Simulation summary

orthorhombic Ba2Ga5Ge (Cmcm) by r2SCAN -> ε_2 at 3 eV excluding the intraband (Drude) term 17, ε_2 at 5 eV excluding the intraband (Drude) term 5.6
hexagonal VSe2 (P6_3/mmc) by r2SCAN+rVV10 -> free-carrier plasma frequency 1.24 eV, v_F,rms 2.33 ×10⁵ m/s, ρλ 107 ×10⁻¹⁶ Ω m², min. plasma freq. 0.05 eV, maximum Drude plasma frequency 1.52 eV, ρλ along the most favorable axis 71.6 ×10⁻¹⁶ Ω m²